DFT results

formula & space group & theory & remark & result \\
\hline
zinc cadmium fluoride (Zn$_3$CdF$_8$) & Pm$\bar{3}$m & PET-MAD-S 1.6 (machine-learned potential) & - & unit-cell volume 132.3 Å³; number of formula units Z 1 \\
Hg$_4$SSe$_3$ & Cm & DFT-PBEsol & doubtful & unit cell volume 451.1 Å³; number of formula units Z 2; volume per atom 28.19 Å³ \\
AuCd-type MoPt & - & DFT-r2SCAN & - & unit cell volume 60.51 Å³; number of formula units Z 2 \\
Br$_2$CNb$_2$ & R$\bar{3}$m & r2SCAN+rVV10 & - & volume of the conventional unit cell (hexagonal axes) 280.8 Å³; number of formula units Z 3; volume per atom 18.72 Å³ \\